DFT results

Calculations on monoclinic TiW2NiSi4 (space group Pm, #6) with r²SCAN yield a volume of the conventional unit cell of 109.1 Å³ and a number of formula units Z of 1. With r2SCAN+rVV10, we obtain for monoclinic C6H4N2O6 (space group P2_1/c, #14) a unit-cell volume (Z = 4) of 691.2 Å³. Calculations on rhombohedral Ge4P5N3 (space group R3, #146) with GGA-PBEsol yield a unit-cell volume (hexagonal axes) of 500.4 Å³ and a number of formula units Z of 3. Calculations on Lu (space group P63/mmc) with GGA-PBEsol yield a cell volume V (2 atoms) of 55.19 Å³ and a volume per atom of 27.60 Å³. With r²SCAN, we obtain for triclinic Pd7PtIn4 (space group P-1, #2) a unit cell volume (12 atoms) of 198.5 Å³. With r²SCAN, we obtain for rhombohedral CaSiH (space group R-3m, #166) a unit cell volume (hexagonal axes) of 320.8 Å³, a number of atoms in the cell of 18 and a volume per atom of 17.82 Å³. With r2SCAN+rVV10, we obtain for tetragonal Cs2PtI2Cl4 (space group I4/mmm, #139) a unit cell volume of 574.9 Å³, a number of atoms in the cell of 18 and a volume per atom of 31.94 Å³. With PBE+D3(BJ), we obtain for trigonal SnReS2Se2 (space group P3m1, #156) a volume of the conventional unit cell (Z = 1) of 125.2 Å³.